Calculated properties

LaYCd6 (space group P4/mmm), 1 + 1 superlattice by HISS -> density of states within about 0.4 eV of the Fermi level 0.285 states/eV per atom
Hf6CoPt (space group Pm-3) by r²SCAN -> density of states within about 0.4 eV of the Fermi level 1.124 states/eV per atom, energy of mixing from Hf3Pt and Hf3Co in the Pm-3n structure 4.605 meV/atom
Ca-Pd-Au compound Ca2PdAu (space group P4/mmm, tetragonal), neutral Au vacancy, 32-atom cell by r²SCAN -> density of states within about 0.4 eV of the Fermi level 0.439 states/eV per atom
ZrTiTaVN2 (space group Pma2, orthorhombic), 2 + 2 superlattice by GGA-PBEsol -> density of states within about 0.4 eV of the Fermi level 0.495 states/eV per atom
TaSnS3Se (space group Pmc21, orthorhombic) by r2SCAN+rVV10 -> density of states within about 0.4 eV of the Fermi level 0.308 states/eV per atom
Mo-Ni compound MoNi8 (space group I4/mmm, tetragonal), neutral Ni vacancy (next to 2 Mo and 10 Ni), 27-atom cell by HSE -> density of states within about 0.4 eV of the Fermi level 0.691 states/eV per atom
Ag-Cu-Au compound Ag2CuAu9 (space group C2/m, monoclinic) by GGA-PBEsol -> density of states within about 0.4 eV of the Fermi level 0.273 states/eV per atom
Ru-Ni compound Ru2Ni (space group Pnma, orthorhombic), on the lattice of Co2Ni by GGA-PBEsol -> density of states within about 0.4 eV of the Fermi level 0.896 states/eV per atom
Ir6LiAl5 (space group Cmmm), +1% uniaxial strain along [001] by r²SCAN -> density of states within about 0.4 eV of the Fermi level 0.184 states/eV per atom, uniaxial stress, positive in tension 3.340 GPa
Ta-Nb-Ir compound Ta2NbIr (space group P42/mmc, tetragonal) by HISS -> density of states within about 0.4 eV of the Fermi level 0.364 states/eV per atom
CsCl-type RhIn (space group Pm-3m, cubic), Si substitutional on In, 1 in 16 by r2SCAN-L -> density of states within about 0.4 eV of the Fermi level 0.522 states/eV per atom
Mg-Au-Ag compound MgAuAg3 (space group C2/c, monoclinic), Al substitutional on Mg, 1 in 6 by HSE -> density of states within about 0.4 eV of the Fermi level 0.241 states/eV per atom